Calculated properties

r2SCAN meta-GGA predicts that Co₂HfIn in Fm-3m, #225 has a maximum integrated spin magnetization within an atomic sphere of 1.38 μ_B.

r2SCAN+U predicts that PuS₂O₉ in P-1, #2 has a maximum integrated spin magnetization within an atomic sphere of 1.62 μ_B.

r2SCAN meta-GGA predicts that Ca₂Ru₃O₈ in C2/m, #12 has a maximum integrated spin magnetization within an atomic sphere of 1.18 μ_B.

r2SCAN+U+rVV10 gives CsKFe2Cl8 in C2/m a maximum integrated spin magnetization within an atomic sphere of 3.90 μ_B.

r2SCAN meta-GGA gives TlNi₂S₂ in I4/mmm, #139 a maximum integrated spin magnetization within an atomic sphere of 1.02 μ_B.

r2SCAN+U+rVV10 gives CsTl₂CuCl₅ in I422, #97 a maximum integrated spin magnetization within an atomic sphere of 0.55 μ_B and a stabilization energy of the best altermagnetic state over the best competing magnetic state of -0.4 meV per magnetic atom.

r2SCAN meta-GGA predicts that V₄Cr₂Ge₃C₃ in C2/c, #15 has a maximum integrated spin magnetization within an atomic sphere of 1.73 μ_B and a stabilization energy of the best altermagnetic state over the best competing magnetic state of -110 meV per magnetic atom.

r2SCAN+rVV10 gives NaAg₂SnCl₈ in P2/m, #10 a maximum integrated spin magnetization within an atomic sphere of 0.21 μ_B.